Calculated properties

| formula | symmetry | functional | result |
|---|---|---|---|
| ScOBr | Pmmn | rev-vdW-DF2 | orientationally averaged effective hole mass (harmonic average) 1.581 m0 |
| NaAg3HfS4 | P-43m | DFT (r2SCAN) | elastic stiffness c44 8.99 GPa; ν_VRH 0.337; polycrystalline P-wave velocity 3.287 km/s; vt (polycrystal) 1.628 km/s; θD from elastic constants 185.2 K |